r2SCAN+rVV10 run on Cs₃S₈Sc₃Zr in R3̄m finished: electric field gradient (EFG) V_zz at cesium nuclei = -18.1 ×10²¹ V/m², electric field gradient asymmetry η at the cesium nucleus = 0.49, absolute value of the nuclear quadrupole coupling constant of cesium = 1.50 MHz, max. NQR freq. (Cs) = 0.314 MHz, electric field gradient (EFG) V_zz at scandium nuclei = -0.65 ×10²¹ V/m², electric field gradient asymmetry η at the scandium nucleus = 0.44
r2SCAN run on GeMnTa in Pnma finished: electronic density of states at the Fermi level N(E_F) = 0.33 per eV per atom